DFT results

formula & symmetry & functional & result \\
\hline
Gd2O & R-3m & r2SCAN meta-GGA & unit cell volume (hexagonal axes, 9 atoms) 194.8 Å³ \\
HfZr$_{3}$V$_{4}$Ge$_{4}$ & I4mm, tetragonal & r2SCAN meta-GGA & unit cell volume 401.6 Å³; number of formula units Z 2 \\
LaTa2Ru3 & R3m & r2SCAN meta-GGA & unit cell volume (hexagonal axes, 18 atoms) 338.6 Å³; volume per atom 18.81 Å³ \\
LuFe2 & P63/mmc & r2SCAN meta-GGA & unit cell volume 189.2 Å³; number of formula units Z 4 \\
NbTeI$_{3}$ & P2/c, monoclinic & r²SCAN+rVV10 & unit cell volume (20 atoms) 714.4 Å³; volume per atom 35.72 Å³ \\
VTe$_{4}$ & P4/mcc, tetragonal & DFT (PBEsol) & unit cell volume (Z = 2) 270.9 Å³ \\
L12 LuPd$_{3}$ & - & r2SCAN meta-GGA & unit cell volume 66.40 Å³; number of atoms in the cell 4; volume per atom 16.60 Å³ \\
rock-salt CaO & Fm-3m & rVV10 & unit cell volume (Z = 4) 112.4 Å³; volume per atom 14.05 Å³ \\
nine-layer rhombohedral barium ruthenate & - & LAK & unit cell volume (hexagonal axes, 45 atoms) 648.5 Å³ \\
Ca$_{2}$Ag$_{2}$CuNi$_{7}$ & Pm, monoclinic & DFT (PBEsol) & unit cell volume 163.8 Å³; number of atoms in the cell 12 \\
NdPa2O6 & P-3m1 & HSE06 hybrid DFT & unit cell volume 123.2 Å³; number of formula units Z 1 \\
NiAs2O6 & P-31m & RPBE & unit cell volume 95.63 Å³; number of formula units Z 1 \\
CaPd$_{4}$Bi$_{2}$ & P4$_{2}$/mnm, tetragonal & r2SCAN meta-GGA & unit cell volume (14 atoms) 290.6 Å³; volume per atom 20.76 Å³ \\
Si$_{5}$C & P3m1, trigonal & DFT-LDA & unit cell volume 97.81 Å³; number of atoms in the cell 6 \\
γ-MoC & P-6m2 & MACE-MPA-0 (machine-learned potential) & unit cell volume (Z = 1) 20.56 Å³ \\
SnWS$_{5}$ & I4mm, tetragonal & DFT (PBE) & unit cell volume (Z = 2) 474.6 Å³ \\
Co$_{5}$Ni$_{4}$Ir & P1, triclinic & r2SCAN meta-GGA & unit cell volume (Z = 1) 110.9 Å³ \\
PaSnN & P4/nmm & r2SCAN meta-GGA & unit cell volume 122.0 Å³; number of formula units Z 2 \\
LiSn$_{3}$Cl$_{7}$ & C222$_{1}$, orthorhombic & r²SCAN+rVV10 & unit cell volume (44 atoms) 1221 Å³ \\
indium monotelluride (InTe) & Pm$\bar{3}$m, cubic & HSE06 hybrid DFT & unit cell volume (2 atoms) 56.22 Å³ \\
Sr$_{3}$ZnO$_{4}$ & Cmmm, orthorhombic & AM05 & unit cell volume 246.6 Å³; number of formula units Z 2 \\
ZrTiFe$_{2}$ & P4/mmm, tetragonal & PET-OMat-S (machine-learned potential) & unit cell volume 57.59 Å³; number of formula units Z 1 \\
FeMoO5P & Pnma, orthorhombic & r²SCAN+U & unit cell volume 384.3 Å³; number of formula units Z 4; volume per atom 12.01 Å³ \\
Rh$_{3}$PtCu$_{4}$ & P2/m, monoclinic & DFT (PBEsol) & unit cell volume (Z = 1) 102.2 Å³ \\
Sc$_{2}$S$_{2}$ICl & Pmm2, orthorhombic & r²SCAN+rVV10 & unit cell volume 156.9 Å³; number of formula units Z 1 \\
VW$_{2}$Mo$_{5}$ & I4/mmm, tetragonal & PET-OMat-S (machine-learned potential) & unit cell volume 249.3 Å³; number of formula units Z 2 \\
ZrTiN2 & R-3m & DFT (PBE) & unit cell volume (hexagonal axes) 261.2 Å³; number of formula units Z 6 \\
PbGeSi2O8 & P3m1 & PET-OMAD-S (machine-learned potential) & unit cell volume (12 atoms) 251.3 Å³ \\
bismuth sulfide (Bi$_{2}$S$_{3}$) & R$\bar{3}$c, rhombohedral & HSE06 hybrid DFT & unit cell volume (hexagonal axes) 837.1 Å³; number of atoms in the cell 30 \\
YMg$_{3}$Al$_{5}$C$_{6}$ & Cm, monoclinic & r²SCANh & unit cell volume (Z = 2) 364.8 Å³; volume per atom 12.16 Å³ \\
NiAs-type nickel(II) telluride & P6$_{3}$/mmc, hexagonal & DFT (PBEsol) & unit cell volume (4 atoms) 70.78 Å³ \\
BaSnN$_{2}$ & P4/nmm, tetragonal & DFT (PBEsol) & unit cell volume (8 atoms) 140.5 Å³; volume per atom 17.56 Å³ \\